Calculated properties

According to r2SCAN meta-GGA, tetragonal InCuHf4 (P4/mmm) has a density of states at the Fermi level with spin-orbit coupling of 0.67 per eV per atom.